DFT results

Formula; Theory; Remark; Result
Ni3Ge (110)/Co2MnSn (110) junction; r2SCAN+rVV10; -; "work of separation 4.09 J/m²; shortest distance across 2.40 Å; contact potential 0.08 eV"
CdO (100)/ferroelectric orthorhombic ZrO2 (100) junction; r2SCAN+rVV10; -; "work of separation 1.31 J/m²; shortest distance across 2.10 Å; interface dipole -1.89 eV"
P63/m Si3N4(10-10) on Fm-3m BaO(100); r2SCAN+rVV10; -; "work of separation 2.49 J/m²; shortest distance across 1.64 Å; interface dipole 3.38 eV"
WC (10-10)/HfN (100) junction; r2SCAN+rVV10; -; "work of separation 3.64 J/m²; shortest distance across 2.22 Å; contact potential 3.33 eV"
Fm-3m SrF2(110) on F-43m VFeSb(110); r2SCAN+rVV10; -; "work of separation 0.823 J/m²; shortest distance across 1.99 Å; interface dipole -2.04 eV"
R-3m Bi2Te2S(0001) on Pnma GeSe(001); r2SCAN+rVV10; -; "work of separation 0.24 J/m²; shortest distance across 3.24 Å"
Nb3Sn (110)/Ca2Al2O5 (010) junction; r2SCAN+rVV10; this method failed a lab check: work of separation; work of separation 2.37 J/m²
Cmc21 Ag2GeS3(100) on Pa-3 MgTe2(110); r2SCAN+rVV10; -; "work of separation 0.34 J/m²; shortest distance across 2.69 Å; interface dipole 0.07 eV"